formula & symmetry & case & functional & remark & result \\
\hline
FePO4·2H2O & P21/c & - & r2SCAN+U & - & elastic stiffness constant C$_{44}$ 26.5 GPa; elastic stiffness constant C$_{55}$ 28.8 GPa; elastic stiffness constant C$_{66}$ 49.0 GPa; elastic stiffness constant C$_{15}$ 17.5 GPa; elastic stiffness constant C$_{25}$ 6.2 GPa; elastic stiffness constant C$_{35}$ 10.0 GPa \\
ZnSnP$_2$(110) (I-42d) on SiGe(110) (F-43m) & - & - & r2SCAN+rVV10 with HSE06 band edges & not checked against measurements & valence band offset E$_v$(ZnSnP$_2$) − E$_v$(SiGe) -0.64 eV \\
CoGe & Pnma & - & optB88-vdW & - & near-Fermi-level density of states (DOS, window half-width ≈ 0.4 eV) 0.858 states/eV per atom \\
C$_6$H$_8$N$_4$ & Pna2$_1$, orthorhombic & - & r2SCAN+rVV10 shifted to the HSE06 gap & - & refractive index along the a axis at 589 nm 1.89; refractive index along the b axis at 589 nm 3.44; RI at 589 nm (along c) 1.81 \\
HfZrO$_4$(001) (P-1) [baddeleyite (001)] on ZrO$_2$(001) (P4$_2$/nmc) & - & - & r2SCAN+rVV10 with HSE06 band edges & - & valence band offset E$_v$(HfZrO$_4$) − E$_v$(ZrO$_2$) 0.58 eV; conduction band offset E$_c$(HfZrO$_4$) − E$_c$(ZrO$_2$) 0.25 eV \\
SrBa$_2$O$_3$ & Fddd, orthorhombic & - & DFT-r2SCAN & - & mean phonon frequency ⟨ω⟩ for Ba atoms 98 cm-1; mean phonon frequency ⟨ω⟩ for Sr atoms 130 cm-1; mean phonon frequency ⟨ω⟩ for O atoms 248 cm-1 \\
Sc$_2$SbTe & P6$_3$/mmc, hexagonal & - & r2SCAN+rVV10 & - & mean Bader atomic volume of scandium 12.3 Å³; mean Bader atomic volume of antimony 38.0 Å³; mean Bader atomic volume of tellurium 38.4 Å³ \\
TeSnO4 & P213 & - & ωB97X & - & computed lowest direct bandgap 7.471 eV \\
hexagonal diamond Sn & - & -1.5% isotropic strain within the (0001) plane & GFN1-xTB (tight binding) & - & E$_{strained}$ − E$_{unstrained}$ 5.002 meV per atom; mean in-plane stress (negative in compression) -1.584 GPa \\
Al$_2$NaCsBr$_8$ & R-3, rhombohedral & - & r2SCAN+rVV10 shifted to the HSE06 gap & - & static index of refraction (electronic only) 1.75; ion-clamped dielectric constant 3.05; index of refraction n for 589 nm light 1.78; long-wavelength birefringence 0.006; refractive-index anisotropy at 589 nm 0.007; constringence 38 \\
BiCsTe$_2$ & R-3m, rhombohedral & - & DFT-r2SCAN & - & computed electronic band gap 1.3 eV \\
Al$_4$Ga$_3$Zn & Imm2, orthorhombic & - & DFT-r2SCAN & - & interband part of Im ε(ω) at a photon energy of 3 eV 8.4; interband part of Im ε(ω) at a photon energy of 5 eV 1.7 \\
AgYCaTe$_3$ & P2$_1$/m, monoclinic & - & r2SCAN+rVV10 shifted to the HSE06 gap & - & computed absorption edge offset above E$_g$ 0.72 eV; direct optical absorption onset E$_{onset}$ at 10 μm⁻¹ 2.69 eV; direct absorption coefficient at 589 nm 1.6 per μm; ideal PCE at 0.5 μm absorber thickness (direct transitions only) 17.5 % \\
TbMoO4Cl & C2/m & holes & r2SCAN+SOC & - & thermopower at 300 K for a doping level of 1e+18 cm⁻³ 719 uV/K; thermopower at 300 K for a doping level of 1e+19 cm⁻³ 520 uV/K; thermopower at 300 K for a doping level of 1e+20 cm⁻³ 320 uV/K; thermopower at 300 K for a doping level of 1e+21 cm⁻³ 110 uV/K \\
CoCaSi & P4/nmm, tetragonal & - & PBEsol+DMFT & - & largest long-lived d-shell local moment in the paramagnetic state 0.070 Bohr magnetons; max. d-shell μ$_{inst}$ 1.351 Bohr magnetons; ratio of the quasiparticle effective mass to the band mass 1.129 \\
LaSn4 & Imma & - & DFT-r2SCAN & - & bare Drude plasma energy 4.43 eV; smallest principal value of unscreened ħω_p 4.27 eV; energy of the lowest-lying plasmon 13.32 eV; plasmonic figure of merit −ε′/ε″ at 633 nm 0.74; percentage of solar radiation absorbed by an opaque slab 26 %; visible light transmittance of a 10 nm film 19 % \\